First-principles data

At the r²SCAN+rVV10 level, amorphous Te<sub>62</sub>Ge<sub>23</sub>Se<sub>10</sub>Si<sub>5</sub> (remark: a learned potential made the glass) shows an optical relative permittivity ε<sub>opt</sub> of 12.8 and a static dielectric constant κ of 19.8. At the r2SCAN level, Pt<sub>5</sub>LiAg<sub>2</sub> (I4/mmm, No. 139) (+3% (001) biaxial strain) shows a cell parameter a of 4.028 Å, a c of 15.35 Å, a mass per unit volume of 15.97 g/cm^3, a mean NN distance of 2.729 Å, a minimum first-shell coordination distance d<sub>min</sub> of Ag of 2.849 Å and a maximum first-shell Ag–neighbour separation r<sub>max</sub> of 2.886 Å. According to r2SCAN, KRhCdH<sub>6</sub> (P312, No. 149) has an electron effective mass m* of 0.88 m_e. According to r2SCAN, Ta3N4 (Pnma) has an atomic volume of 10 A^3/atom. According to rev-vdW-DF2, CaClAt (P4/nmm, No. 129) has an atomic volume of 30 A^3/atom. According to r2SCAN, alpha-copper indium selenide has a percent change in lattice parameter a per 1% change in volume of 0.34 and a percent expansion of the c axis for 1% volume expansion of 0.32. At the r²SCAN+rVV10 with HSE06 band edges level, cubic strontium sulfide (100) on hexagonal cadmium selenide (10-10) shows a valence band offset (SrS relative to CdSe) of -0.776 eV and a conduction band offset (SrS relative to CdSe) of 1.18 eV. At the r²SCAN + spin-orbit coupling level, AgCdGaTe<sub>3</sub> (Cm, No. 8) (remark: The undoped crystal's own electrons and holes change the coefficient by 10 μV/K or more up to 10¹⁹ per cm³ at 600 K and up to 10¹⁹ at 900 K, and the second set's often at heavier doping and lower temperature too. Those values, of which some even have their sign reversed, hang on the gap, and on giving electrons and holes the same relaxation time. r2SCAN usually makes a gap too narrow. HSE06 gives these bands a gap of 0.61 eV) shows a Seebeck coefficient α at 300 K without doping of -205 μV K⁻¹, a Seebeck coefficient α at 600 K without doping of -122 μV K⁻¹ and a Seebeck coefficient α at 900 K without doping of -103 μV K⁻¹.